Within DFT (LDA), TaMoAs2 (Imm2, No. 44) (ε_biax = +1% in the (100) plane) is found to have an atomic volume of 16 Å3/atom.